DFT results

compound; symmetry; case; functional; result
Ga1 O8 Se2 Tl1; C2/m; -; r2SCAN; m_e* 0.57 m₀
In3 Ir2; P-3m1; iridium-193 Mössbauer spectra; r2SCAN; Ir isomer shift δ (vs. Ir metal) -0.92 mm/s